DFT results

1. Ag3 Ca2 In1 (Cm): HSE06 volume of the unit cell 296.8 Å³, number of formula units Z 2, volume per atom 24.73 Å³
2. Ag4 Ge2 Hg1 Te7 (Cc): PBEsol unit cell volume 1719 Å³, number of formula units Z 4
3. Au2 Zn1 Zr1 (Fm-3m): PBE unit cell volume (16 atoms) 290.9 Å³
4. Fe1 Ni3 (R-3m): PET-OMat-S (machine-learned potential) unit cell volume (hexagonal axes, Z = 3) 131.7 Å³
5. Br6 Ga1 Lu1 Rb2 (R-3): LDA cell volume V (hexagonal axes) 969.8 Å³, number of atoms in the cell 30
6. H6 Mn1 Rb1 Zn1 (P-6m2): r2SCAN unit-cell volume 104.1 Å³, number of formula units Z 1
7. Ag1 H2 Li1 O2 (Pm): PBEsol unit-cell volume (6 atoms) 60.98 Å³, volume per atom 10.16 Å³
8. O8 Ti3 V1 (C222): PET-OMat-S (machine-learned potential) unit cell volume 280.5 Å³, number of atoms in the cell 24, volume per atom 11.69 Å³
9. Ni2SeTe (P-6m2): PBEsol (remark: doubtful) unit cell volume 65.01 Å³, number of formula units Z 1
10. Cd2 Pb1 S2 Se1 (P3m1): PET-MAD-S 1.6 (machine-learned potential) unit cell volume (Z = 1) 177.3 Å³
11. Li2 Nb1 O6 Ta1 (R3): PBEsol conventional cell volume (hexagonal axes) 315.3 Å³, number of atoms in the cell 30
12. Fe1 Pt2 Zn1 (P4/mmm): HSE06 cell volume V 57.09 Å³, number of atoms in the cell 4
13. C6 Cl15 N3 (R3m): r2SCAN+D4 volume of the conventional unit cell (hexagonal axes) 1863 Å³, number of atoms in the cell 72
14. Ca1 Ge1 Mn1 (Amm2): r2SCAN conventional cell volume 393.5 Å³, number of atoms in the cell 18
15. Al1 Ga1 S3 (Cc): PET-OMat-S (machine-learned potential) unit cell volume (Z = 4) 455.0 Å³, volume per atom 22.75 Å³
16. Fe3 Ir3 Pd1 (Cmcm): r2SCAN conventional cell volume 381.4 Å³, number of atoms in the cell 28
17. Al1 In1 Sn1 (P63/mmc): r2SCAN volume of the conventional unit cell 144.5 Å³, number of atoms in the cell 6
18. Cs1 S2 Sb1 (R3m): HSE06 volume of the conventional unit cell (hexagonal axes, Z = 3) 350.1 Å³
19. Mg3Zn4Si2 (P-62m): r2SCAN unit-cell volume 149.7 Å³, number of atoms in the cell 9, volume per atom 16.63 Å³
20. H6 N1 O3 P1 (P21/c): r2SCAN+rVV10 unit cell volume 370.0 Å³, number of atoms in the cell 44, volume per atom 8.410 Å³
21. B2 N1 P1 (P-4m2): PBEsol unit-cell volume 68.20 Å³, number of atoms in the cell 8
22. Fe2 In1 Ta1 (Fm-3m): HSE06 volume of the unit cell 222.8 Å³, number of atoms in the cell 16
23. Ba2SrNa (P4mm): r2SCAN unit cell volume (Z = 1) 231.6 Å³
24. Pt2 S2 Se4 Sn1 (P3m1): r2SCAN+D3(BJ) unit cell volume (9 atoms) 196.3 Å³